Computed values

Ba3B19O7 (Pmn21)
functional: DFT (r2SCAN)
magnetic moment: 0.00 μB per formula unit

Te8IBr (P1)
functional: optB86b-vdW
net magnetic moment: 0.00 μB per formula unit

trigonal TiBeN2 (P3m1, no. 156)
functional: DFT (r2SCAN)
magnetic moment: 0.00 μB/formula unit

monoclinic CH3SBr (P21, no. 4)
functional: r²SCAN+D4
total spin moment: 0.00 μB per formula unit